First-principles data

crystal, symmetry, theory, result
Ca9In4, I4/m, r²SCAN, conventional cell volume (26 atoms) 859.6 Å³
defect chalcopyrite zinc gallium telluride, -, r²SCAN, conventional cell volume (Z = 2) 431.1 Å³
orthorhombic Li12MnO7, #62, r²SCAN+U, conventional cell volume (80 atoms) 694.4 Å³
Ca2NiAg, Amm2, r²SCAN, conventional cell volume 192.6 Å³; number of atoms in the cell 8
orthorhombic WSO2, #65, PET-MAD-S 1.6 (machine-learned potential), conventional cell volume (24 atoms) 436.3 Å³
monoclinic CaAs2, #11, r²SCAN, conventional cell volume (Z = 2) 138.6 Å³
tetragonal YCuInAl4, #123, r²SCAN, conventional cell volume (7 atoms) 131.9 Å³
tetragonal rutile vanadium dioxide, -, GGA-PBEsol, conventional cell volume 57.88 Å³; number of atoms in the cell 6; volume per atom 9.646 Å³